First-principles data

LiTl₃Cl₆ in #148 was studied in r²SCAN+rVV10, where its net magnetic moment equals 0.00 μB per formula unit.

Co3Fe in Pm-3m was studied in LDA (remark: not the ground state), where its net magnetic moment equals 2.56 μB per formula unit.

NaGe₃Te₄ in #65 was studied in r²SCAN+rVV10, where its net magnetic moment equals 0.00 μB per formula unit.

Within r2SCAN, NaBaAlTeO6 in P4/nmm is found to have a net magnetic moment of 0.00 μB per formula unit.

titanium nitride was studied in r2SCAN, where its net magnetic moment equals 0.00 μB per formula unit.

Within r²SCAN+rVV10, PbCdIn₂Te₄ in #160 is found to have a net magnetic moment of 0.00 μB per formula unit.

Within r²SCAN+U, KHg₂Np₃Cl₁₂ in #12 is found to have a net magnetic moment of 10.00 μB per formula unit.

LiMg2Pt2Ge2 in P-4m2 was studied in PBEsol, where its net magnetic moment equals 0.00 μB per formula unit.

MnFe₆Co in #25 was studied in BEEF-vdW (remark: another spin order may be lower), where its net magnetic moment equals 18.32 μB per formula unit.

Ba₃CdTe₄ in #217 was studied in PBE, where its net magnetic moment equals 0.00 μB per formula unit.

Within PBE, Bi2RuAlO6 in Fm-3m (remark: doubtful; another spin order may be lower) is found to have a net magnetic moment of 0.81 μB per formula unit.

Within PBEsol, In2GeSe in I-42d is found to have a net magnetic moment of 0.00 μB per formula unit.